Computed values

| formula | symmetry | system | method | remark | result |
|---|---|---|---|---|---|
| Li2Ba3V2O7Cl4 | C2/m | - | r²SCAN | - | gap slope with pressure -5.7 meV/GPa; theoretical gap slope with log volume 0.28 eV; theoretical least direct gap slope with log volume 0.59 eV; hydrostatic bulk modulus 49.8 GPa |
| NaCdInF6 | P42nm | - | r2SCAN shifted to the HSE06 gap | - | refractive index at long wavelengths 1.45; electronic permittivity 2.11; refractive index at 589 nm 1.46; birefringence at long wavelengths 0.022; birefringence at 589 nm 0.023; Abbe number 73 |
| CuReO4 | I-4 | - | HSE | - | theoretical smallest direct gap 3.136 eV |
| Tl3At2Br | Immm | - | r2SCAN+rVV10 | - | energy above hull 32 meV/atom; density 7.47 g/cm³; formation energy with spin-orbit coupling -0.556 eV/atom |
| KInI2 | R3m | - | HSE | - | theoretical band gap 3.03 eV |
| ordered Hg0.5Zn0.5F3 | P-1 | - | r²SCAN | - | reflectance (450 nm) 12 %; reflectance (550 nm) 27 %; reflectance (633 nm) 24 %; reflectance (650 nm) 21 % |
| EuPtGe | P213 | - | r²SCAN | - | unscreened plasma energy of free electrons 2.23 eV; lowest plasmon 12.79 eV; sunlight absorbed by an opaque piece 49 %; daylight through a 10 nm film 27 %; mean interband ε2 from 800 to 2500 nm 28 |
| AuTi5N4 | R-3m | - | r²SCAN | metallic, and in good metals electrons carry most of the heat | bulk over shear modulus 1.90; longitudinal sound speed 7.41 km/s; transverse sound speed 4.12 km/s; mean sound speed 4.59 km/s; Debye temperature 613 K; minimum lattice thermal conductivity 1.8 W/(m K) |
| Sc4CuGa3 | Pmm2 | - | r²SCAN | - | states at the Fermi level per eV per atom of its element (Sc 3d) 0.93; states at the Fermi level per eV per atom of its element (Cu 3d) 0.11; states at the Fermi level per eV per atom of its element (Ga 4s) 0.012; states at the Fermi level per eV per atom of its element (Ga 4p) 0.27 |
| BaIn2Te4 | Cccm | CB electrons | HSE06+SOC | - | Seebeck coefficient at 900 K (doping 1e+18 per cm³) -524 μV/K; Seebeck coefficient at 900 K (doping 1e+19 per cm³) -332 μV/K; Seebeck coefficient at 900 K (doping 1e+20 per cm³) -177 μV/K; Seebeck coefficient at 900 K (doping 1e+21 per cm³) -73 μV/K |
| ScRh2Ge | I4/mmm | - | r²SCAN | - | mean Bader charge (Sc) 1.56 e; mean Bader charge (Rh) -0.79 e; mean Bader charge (Ge) 0.02 e |
| C2/m NiPS3(001)/P63/mmc WSe2(0001) | - | - | r2SCAN+rVV10 | - | work of separation 0.329 J/m²; shortest distance across 3.69 Å; interface dipole -0.0948 eV |
| BaScSe2F | P4/mmm | - | r²SCAN | - | field gradient Vzz (Ba) 0.94 ×10²¹ V/m²; field gradient's asymmetry (Ba) 0.00; quadrupole coupling size (Ba) 5.35 MHz; highest NQR line (Ba) 2.68 MHz; field gradient Vzz (Sc) -1.88 ×10²¹ V/m²; field gradient's asymmetry (Sc) 0.00 |
| R-3m SrZrN2(10-14)/P-3m1 Tm2O2S(0001) heterojunction | - | - | r2SCAN+rVV10 with HSE06 band edges | 4f levels left out | valence offset (film less substrate) 1.14 eV; conduction offset (film less substrate) -1.85 eV |
| lanthanum hafnium oxide glass (Hf/(La+Hf) = 0.18) | - | - | r2SCAN+rVV10 | a learned potential made the glass | electronic dielectric constant 4.31; static dielectric constant 26.3 |
| Na6ZnS4 | P63mc | - | r²SCAN | - | rms displacement along one axis at 0 K (Na) 0.073 Å; rms displacement along one axis at 0 K (Zn) 0.048 Å; rms displacement along one axis at 0 K (S) 0.058 Å |
| Fe2Co | Cmmm | - | r²SCAN | - | bulk modulus 199 GPa |
| Nb2Se9(01-1) surface | P-1 | terminated by 3 Se, with 2 Se beneath, from the bulk band edges | r2SCAN+rVV10 | - | surface ionization energy 5.01 eV |
| MgHf4Te8 | R-3m | - | r2SCAN+rVV10 | - | absorption of a small sphere in water (400 to 700 nm) 16 μm²/μm³; absorption of a small sphere in water (700 to 1350 nm) 4.6 μm²/μm³ |
| BaSc2B2O7 | Cmcm | - | HSE | - | volume 13.7 Å³ per atom |
| LaCu2Al2 | I4/mmm | - | r²SCAN | - | volume 18.6 Å³ per atom |
| C10H10N2S6Zn | C2/c | oxygen replacing nitrogen | r2SCAN+rVV10 with HSE06 band edges | - | zero phonon line (electron capture at charge +1) 2.15 eV; relaxation energy (electron capture at charge +1) 0.47 eV; mean phonon energy (electron capture at charge +1) 79 meV; classical barrier to nonradiative capture (electron capture at charge +1) 1.48 eV; emission peak if radiative (electron capture at charge +1) 1.67 eV; emission width at 300 K (electron capture at charge +1) 0.48 eV |
| hexagonal BN | - | diffusion of interstitial potassium, charge state +1 | HSE | this method missed its lab check | migration barrier (within the (0 0 1) plane) 0.19 eV |
| AgCr2F7 | Pnma | - | r²SCAN | - | volume 12.6 Å³ per atom |
| Sc2TiN3 | Immm | - | BEEF-vdW | - | density of states within about 0.2 eV of the Fermi level 0.260 states/eV per atom |
| La3Ir2Si2 | Cmcm | - | r²SCAN | - | reflectance (450 nm) 46 %; reflectance (550 nm) 45 %; reflectance (633 nm) 46 %; reflectance (650 nm) 46 % |
| RbLa9Ir4O24 | I4/m | - | r²SCAN | - | bulk modulus 129 GPa |
| Ir5Ga6 | Immm | - | r²SCAN | - | nearest neighbours (Ir–Ga) 2.56 Å |
| RbBaPS4 | Pnma | - | r2SCAN and r2SCAN+rVV10 | - | highest polar longitudinal frequency 589 cm-1 |
| CaRuF6 | R-3 | - | r2SCAN and HSE06 | - | electronic permittivity 2.28; ionic permittivity 2.86; refractive index 1.51; birefringence 0.020; reflectance below the gap 0.041; electronic polarisability 8.54 Å³ per formula unit |
| Cd2ZnSeTe2 | P3m1 | - | Stillinger-Weber (force field) | - | volume 30.0 Å³ per atom |
| K5EuTaP4 | Cc | - | r2SCAN+rVV10 | - | electron mass (at 6° from the normal to the ab plane) 2.3 m_e; electron mass (along b) 5.9 m_e; electron mass (at 6° from a) 7.9 m_e |